Calculated properties

crystal; symmetry; system; method; remark; result
MgZn7O8; Cm; holes; r²SCAN + SOC; -; "largest ratio of power factor to scattering time at 300 K 14 ×10¹⁰ W/(m K² s); largest ratio of power factor to scattering time at 600 K 38 ×10¹⁰ W/(m K² s); largest ratio of power factor to scattering time at 900 K 54 ×10¹⁰ W/(m K² s)"
Mg2Si2As3P; C2, #5; vacant P site; DD-RSH-CAM; further charges may be stable; "ε(3+/+) − E_v 0.30 eV; E_c − ε(3+/+) 1.66 eV; ε(+/0) − E_v 0.97 eV; E_c − ε(+/0) 0.99 eV; ε(0/-) − E_v 1.23 eV; E_c − ε(0/-) 0.73 eV"
AgSbF4; Pmn21; -; PET-MAD-S 1.6 (machine-learned potential); doubtful: it relaxed to a cell whose proportions differ from the given one's by over 8%; lowest zone-center optical phonon frequency (negative if imaginary) -97.28 cm-1
Mg3ZnO4; I4/mmm, #139; ion: Mn2+, site: Mg; r²SCAN+U, scaled to measurement; -; Mn²⁺ emission energy (r2SCAN+U) 1.69 eV
Mg2RhGa8; P4/mmm, #123; -; r2SCAN; -; calculated bandgap energy 0.00 eV
HgCd3S4; P-43m, #215; n-type conduction; r²SCAN + SOC; -; "Seebeck coefficient at 900 K and a carrier concentration of 1e+18 cm⁻³ -381 uV/K; Seebeck coefficient at 900 K and a carrier concentration of 1e+19 cm⁻³ -197 uV/K; Seebeck coefficient at 900 K and a carrier concentration of 1e+20 cm⁻³ -72 uV/K"
Sm2Cu2Cd; P4/mbm, #127; -; r2SCAN; -; "electrical resistivity of a square nanowire 8 nm wide at 300 K (r2SCAN, with any SOC correction) 56.1 micro-ohm cm; Drude relaxation time at 300 K 5.91 fs; electrical resistivity due to phonon scattering at 77 K in the Ziman approximation, using r2SCAN with any correction for spin-orbit interaction 10.71 micro-ohm cm; ħω_p (r²SCAN) 4.05 eV; r2SCAN phonon-limited temperature coefficient of resistivity α at 300 K with any correction for spin-orbit coupling 0.343 % per K; r2SCAN electrical resistivity anisotropy ratio (max/min, including any SOC correction) 1.07"
Zr6NbIr5; Cmmm, #65; -; r2SCAN; -; "R(450 nm) 54 %; R(550 nm) 58 %; R(633 nm) 60 %; R(650 nm) 61 %"